DFT results

Cs2Cr2O7 in C2/c by r2SCAN -> Cs-site V_zz -3.95 ×10²¹ V/m², (V_xx − V_yy)/V_zz at the Cs site 1, size of the Cs NMR quadrupolar coupling C_Q 0.328 MHz, highest pure quadrupole resonance frequency of cesium 0.063 MHz, Cr-site V_zz 3.00 ×10²¹ V/m², (V_xx − V_yy)/V_zz at the Cr site 0.38
RbKSiOSeS in P-1 by r²SCAN+rVV10 -> Rb-site V_zz -5.05 ×10²¹ V/m², (V_xx − V_yy)/V_zz at the Rb site 0.85, size of the Rb NMR quadrupolar coupling C_Q 16.3 MHz, highest pure quadrupole resonance frequency of rubidium 9.07 MHz, K-site V_zz 1.65 ×10²¹ V/m², (V_xx − V_yy)/V_zz at the K site 0.84